Calculated properties

crystalline MgTa on amorphous ZrO2 with 2 O/nm² between them by r²SCAN (remark: a learned potential made the glass) -> vacuum work function of the electrode cleaved from the insulator 3.772 eV, work per unit area to separate the interface without relaxation 3.545 J/m²
crystalline NiRh/amorphous HfO2 interface, with 7 O/nm² at the interface by r²SCAN (remark: a learned potential made the glass) -> vacuum work function of the electrode cleaved from the insulator 6.176 eV, work per unit area to separate the interface without relaxation 1.985 J/m²
Sb3Pd/amorphous HfO2 interface by r²SCAN (remark: a learned potential made the glass) -> vacuum work function of the electrode cleaved from the insulator 4.40 eV, work per unit area to separate the interface without relaxation 0.250 J/m²
largely disordered Pb/amorphous HfO2 interface, with 2 O/nm² at the interface by r²SCAN (remark: a learned potential made the glass) -> vacuum work function of the electrode cleaved from the insulator 4.691 eV, work per unit area to separate the interface without relaxation 2.234 J/m²
AlSc/amorphous Al2O3 interface by r²SCAN (remark: a learned potential made the glass) -> vacuum work function of the electrode cleaved from the insulator 3.09 eV, work per unit area to separate the interface without relaxation 2.85 J/m²